{"formula": "Tb2SnS5", "sg": "Pbam", "xc": "r²SCAN + SOC", "remark": "The undoped crystal's own electrons and holes change the coefficient by 10 μV/K or more up to 10¹⁹ per cm³ at 600 K and up to 10²⁰ at 900 K, and the second set's often at heavier doping and lower temperature too. Those values, of which some even have their sign reversed, hang on the gap, and on giving electrons and holes the same relaxation time. r2SCAN usually makes a gap too narrow. In the DFT code and without spin-orbit coupling, HSE06 gives these bands a gap of 0.93 eV", "thermoelectric power of the undoped crystal parallel to the a axis at 300 K [μV/K]": 57, "thermoelectric power of the undoped crystal parallel to the a axis at 600 K [μV/K]": -36, "thermoelectric power of the undoped crystal parallel to the a axis at 900 K [μV/K]": -98, "thermopower S (undoped, b direction, 300 K) [μV/K]": -608, "thermopower S (undoped, b direction, 600 K) [μV/K]": -374, "thermopower S (undoped, b direction, 900 K) [μV/K]": -299}
{"formula": "C16H32CoN2O16P4", "sg": "P-1", "xc": "r²SCAN+rVV10", "theoretical E_g^dir [eV]": 1.97}
{"formula": "Nb5Mo4Ru", "sg": "P4/mmm", "case": "(110) surface, 9.0 Å film", "xc": "r²SCAN+SOC", "WF [eV]": 4.50}
{"formula": "(0001)-oriented BiRh3S6 surface", "sg": "P-31c", "xc": "r²SCAN+rVV10", "surface energy [J/m2]": 0.53}
{"formula": "MgZn2Te3", "sg": "Cc", "case": "Zn self-interstitial", "xc": "r²SCAN+rVV10 with HSE06 band edges", "remark": "further charges may be stable", "ZPL (e⁻ capture at q = +2) [eV]": 1.31, "reorganisation energy λ for electron capture by a centre of charge +2 [eV]": 0.38, "peak emission energy E_em for electron capture at charge +2 (if radiative) [eV]": 0.93, "emission FWHM at 300 K for electron capture in charge state +2 [eV]": 0.33}
{"formula": "BaMg2As2 (0001)/La3TaO7 (110) interface", "xc": "r²SCAN+rVV10", "work per unit area to separate the interface into two free surfaces [J/m2]": 1.48, "shortest distance across the interface [Å]": 1.92, "interfacial dipole shift [eV]": 2.34}
{"formula": "kermesite (Sb2OS2)", "xc": "r²SCAN+rVV10", "highest principal lattice thermal conductivity (LTC) at 300 K from an r2SCAN phonon BTE calculation [W/m-K]": 4.31}
{"formula": "ErCl3", "sg": "C2/m", "xc": "HSE06 hybrid DFT", "remark": "4f levels left out", "theoretical E_g^dir [eV]": 6.16}
{"formula": "PdNi2Al", "sg": "P4/mmm", "case": "[001] axis strained uniaxially by -1.5%", "xc": "r2SCAN meta-GGA", "mean strain normal to the load axis [%]": 0.572}
{"formula": "NH4AgMoSe4", "sg": "P1", "xc": "r²SCAN+rVV10", "effective mass of holes at an angle of 8° to [110] [mₑ]": 0.52, "effective mass of holes at an angle of 3° to [1−10] [mₑ]": 2.1, "hole effective mass at 6 degrees from the direction perpendicular to the ab plane [mₑ]": 3.1}
{"formula": "Ba2GeO4", "sg": "P21/c", "xc": "r2SCAN meta-GGA", "Pugh ratio (K/G)": 2.07, "compressional wave velocity [km s⁻¹]": 4.47, "transverse speed of sound [km s⁻¹]": 2.42, "average speed of sound [km s⁻¹]": 2.70, "Debye temperature θ_D [K]": 313, "glass limit of κ_lat [W/m-K]": 0.78}
{"formula": "ScMg2Au8", "sg": "C2/m", "xc": "r2SCAN meta-GGA", "magnitude of C_Q(Mg) [MHz]": 2.36, "Mg NQR frequency ν_NQR (highest line) [MHz]": 0.698}
{"formula": "K2AgAuCl6", "sg": "C2/m", "xc": "r²SCAN+rVV10 shifted to the HSE06 gap", "theoretical E_onset − E_g [eV]": 0.15, "energy at which direct absorption first reaches 10 per micrometre [eV]": 1.18, "direct contribution to the absorption coefficient at 589 nm [per μm]": 26, "maximum theoretical PV efficiency for a 0.5-micrometer-thick absorber (direct absorption only) [%]": 27.4}
{"formula": "Pt3Rh gate on SiO2", "xc": "r²SCAN with HSE06 band edges", "remark": "a learned potential made the glass; doubtful", "φ_Bp [eV]": 4.071}
{"formula": "V2MoCr", "sg": "P4/mmm", "xc": "r2SCAN meta-GGA", "3d-projected local density of states at the Fermi level per eV per vanadium atom": 0.68, "4d-projected local density of states at the Fermi level per eV per molybdenum atom": 0.47, "3d-projected local density of states at the Fermi level per eV per chromium atom": 0.56}
{"formula": "FeCo3", "sg": "Immm", "xc": "r2SCAN meta-GGA", "E_f [eV per atom]": -0.10}